With r²SCAN, we obtain for MnFeRu4Ga2 (space group P4/mmm) a ρλ along the worst axis of 21.8 ×10⁻¹⁶ Ω m².
Calculations on HfTiN2 (space group P4/mmm) with r²SCAN yield a bulk modulus B<sub>0</sub> of 283 GPa.
With r2SCAN+D3(BJ), we obtain for C<sub>24</sub>H<sub>12</sub>B<sub>2</sub>N<sub>4</sub>S<sub>4</sub> (space group P-1) (at 1 GPa) a lowest zone-center optical phonon frequency (negative if imaginary) of 38.52 cm-1.
With HSE, we obtain for lanthanum lutetium iodide (LaLuI<sub>6</sub>) (space group R3) a magnetic moment per atom of 0.00 μB/atom.
With r2SCAN+rVV10, we obtain for Y8PtTe4Se3 (space group R-3m) a density of states at the Fermi level of 0.37 per eV per atom.
With r2SCAN with HSE06 band edges, we obtain for interstitial Bi in YBiO3 (space group Pnma) (remark: further charges may be stable) a zero-phonon line for electron capture in charge state +3 of 2.01 eV, a reorganization energy for electron capture by the q = +3 defect of 1.45 eV, an average vibrational quantum for electron capture by a centre of charge +3 of 27 meV and a classical NMP barrier (e⁻ capture, initial charge state +3) of 0.05 eV.
Calculations on intermetallic Zr<sub>3</sub>MoMn<sub>8</sub> (space group P1) with r²SCAN yield a ρλ along the worst axis of 36.7 ×10⁻¹⁶ Ω m² and a spin polarization of the current of 2 %.
With r²SCAN, we obtain for LaCu2Ga3 (space group P6/mmm) a ρ(300 K) of 16.0 μΩ-cm.